DFT results

Within r2SCAN, CaGeIn2 (Fm-3m) is found to have a volumetric mass density of 5.594 g/cm^3, a mean nearest-neighbour (NN) spacing of 3.208 Å, an a-axis length of 7.408 Å and an average nearest-neighbor distance at the 8-coordinate In site of 3.208 Å. Within PBEsol, CaMg2Au2 (I4/mmm) is found to have a volumetric mass density of 7.329 g/cm^3, a mean nearest-neighbour (NN) spacing of 2.829 Å, an a-axis length of 4.205 Å, a c of 12.37 Å and an average nearest-neighbor distance at the 16-coordinate Ca site of 3.504 Å.